Computed values

| Crystal | Space group | Theory | Heat capacity at 50 K and constant volume [J/(mol K)] | Heat capacity at 100 K and constant volume [J/(mol K)] | Heat capacity at 200 K and constant volume [J/(mol K)] | Heat capacity at 298 K and constant volume [J/(mol K)] | Heat capacity at 600 K and constant volume [J/(mol K)] | Heat capacity at 1000 K and constant volume [J/(mol K)] |
|---|---|---|---|---|---|---|---|---|
| monoclinic Cu2HgSnTe2S2 | C2, #5 | r²SCAN+rVV10 | 83.2 | 139.2 | 178.4 | 189.6 | 196.8 | 198.4 |